DFT results

Crystal; Space group; Case; Method; Surface ionisation energy by HSE06 at the most stable face [eV]; Surface electron affinity by HSE06 [eV]
NiPdO4; P21/c; (011) surface; HSE06, with the vacuum from r2SCAN+rVV10; 9.01; 7.28